First-principles data

Formula; Symmetry; Functional; Result
Ca2AuO2Cl; R-3m; MACE-MPA-0+D3(BJ) (machine-learned potential); conventional cell volume (hexagonal axes, 18 atoms) 340.3 Å³
Ba3CaMg2; P4/mmm; r²SCAN; "unit cell volume 277.5 Å³; number of formula units Z 1"
Mg6OsS6O2; I4/mmm; HSE; "unit cell volume 503.0 Å³; number of atoms in the cell 30"
Sr2OTe; P4/nmm; r²SCAN; "cell volume 218.0 Å³; number of atoms in the cell 8"
Yb2AmSbO6; P21/c; r²SCAN; "unit cell volume 277.8 Å³; number of atoms in the cell 20; volume per atom 13.89 Å³"
NaLiZnGeSe4; Pc; r2SCAN+rVV10+SOC; "unit-cell volume 401.9 Å³; number of formula units Z 2"
Sr2AlSn2; Ibam; r²SCAN; cell volume (Z = 4) 666.2 Å³
Ni3Pd; P63/mmc; PET-OMat-S (machine-learned potential); "cell volume V 96.19 Å³; number of atoms in the cell 8"
ZnCdGa4O8; C2/m; MACE-MPA-0 (machine-learned potential); "cell volume 316.5 Å³; number of formula units Z 2"
AuInS2; P-4m2; HSEsol; "volume of the conventional unit cell 93.40 Å³; number of atoms in the cell 4"
MnSc2HfSe6; I41/amd; r2SCAN+rVV10; "cell volume V 2002 Å³; number of atoms in the cell 80"
NbRuCu4; F-43m; r²SCAN; "unit cell volume 302.7 Å³; number of formula units Z 4"